| Compound | Symmetry | Functional | Remark | Result |
|---|---|---|---|---|
| cesium platinide (Cs2Pt) | P63/mmc, hexagonal | MACE-MPA-0 (machine-learned potential) | - | cell volume (Z = 2) 252.4 Å³ |
| NaCu5S3 | P6322, hexagonal | r2SCAN | - | cell volume (18 atoms) 289.6 Å³ |
| MgRhCuSn | F-43m, cubic | r2SCAN | - | cell volume (16 atoms) 250.9 Å³ |
| GaAlO3 | Cm, monoclinic | r2SCAN | - | cell volume 131.9 Å³; number of atoms in the cell 10 |
| SrB2 | P6/mmm | r2SCAN+D3(BJ)-ATM | - | cell volume (3 atoms) 41.50 Å³; volume per atom 13.83 Å³ |
| TiSi2C3 | P3m1 | PBEsol | - | cell volume 66.95 Å³; number of atoms in the cell 6 |
| V8Ir | I4/mmm, tetragonal | PET-OMAD-S (machine-learned potential) | - | cell volume 233.8 Å³; number of atoms in the cell 18 |
| ZrSnSeS3 | Pmn21, orthorhombic | r2SCAN+rVV10 | - | cell volume (Z = 2) 289.9 Å³ |
| Ag3Rh | Pm-3m, cubic | SCAN | - | cell volume 64.43 Å³; number of atoms in the cell 4; volume per atom 16.11 Å³ |
| Na3Ta2SbO9 | P-3m1 | LDA | - | cell volume 179.8 Å³; number of atoms in the cell 15 |
| BeZnTe2 | P3m1, trigonal | r2SCAN+rVV10 | - | cell volume 101.0 Å³; number of formula units Z 1; volume per atom 25.24 Å³ |
| HgAlSF | P3m1, trigonal | PET-MAD-S 1.6+D3(BJ) (machine-learned potential) | - | cell volume 92.07 Å³; number of formula units Z 1 |
| Hf6FeSn2 | P-62m, hexagonal | r2SCAN+rVV10 | - | cell volume (9 atoms) 183.3 Å³; volume per atom 20.36 Å³ |
| Cs4BiTaCl12 | R-3m, rhombohedral | MACE-MPA-0 (machine-learned potential) | doubtful: it relaxed to a cell whose proportions differ from the given one's by over 8% | cell volume (hexagonal axes) 2204 Å³; number of atoms in the cell 54 |
| LaTi2Ge4 | I4/mmm, tetragonal | PBEsol | - | cell volume (Z = 2) 253.7 Å³; volume per atom 18.12 Å³ |
| InGaSeTe | P-6m2 | MACE-MPA-0+D3(BJ) (machine-learned potential) | - | cell volume 231.3 Å³; number of atoms in the cell 8 |
| ScAl2N3 | Imm2, orthorhombic | HSE06 | - | cell volume 139.5 Å³; number of atoms in the cell 12 |
| HfTaCSi | R3m | LDA | - | cell volume (hexagonal axes) 169.9 Å³; number of formula units Z 3 |
| MgTi2O4 | R3m, rhombohedral | r2SCAN | - | cell volume (hexagonal axes, 42 atoms) 457.4 Å³ |
| BiSb3Te6 | R3m, rhombohedral | PET-OMat-S+D3(BJ) (machine-learned potential) | - | cell volume (hexagonal axes) 973.6 Å³; number of formula units Z 3 |
| NbSn2Se2S4 | C2/m, monoclinic | r2SCAN+D3(BJ)-ATM | - | cell volume (18 atoms) 426.0 Å³ |
| InAlPBi | P3m1, trigonal | MACE-MPA-0 (machine-learned potential) | - | cell volume 113.3 Å³; number of formula units Z 1 |
| Ti2SiAs3 | P-4m2, tetragonal | r2SCAN | - | cell volume 96.84 Å³; number of atoms in the cell 6 |
| Sr2RuFeO6 | P4/mmm, tetragonal | PET-OMat-S (machine-learned potential) | - | cell volume (Z = 1) 124.6 Å³ |
| Bi2Fe2O5 | Ima2, orthorhombic | r2SCAN+U+rVV10 | - | cell volume 522.7 Å³; number of atoms in the cell 36; volume per atom 14.52 Å³ |
| Fe2CoNi | Pmmm, orthorhombic | EAM (force field) | - | cell volume 45.48 Å³; number of atoms in the cell 4 |
| cubic RbPbI3 | Pm-3m | PBEsol | - | cell volume (Z = 1) 241.8 Å³ |
| Li2GaAlO4 | P2/m, monoclinic | HSE06 | - | cell volume (8 atoms) 67.12 Å³ |
| rock-salt GeSe | Fm-3m | SevenNet-l3i5 (machine-learned potential) | - | cell volume (Z = 4) 183.7 Å³; volume per atom 22.97 Å³ |
| MgCuZn | Pm, monoclinic | PBEsol | - | cell volume (Z = 2) 87.95 Å³ |
| La2Ag3In4Ga | P-4m2 | r2SCAN | - | cell volume (Z = 1) 242.7 Å³ |
| hafnium oxide (HfO2) | Pbcn, orthorhombic | r2SCAN | - | cell volume (12 atoms) 145.2 Å³ |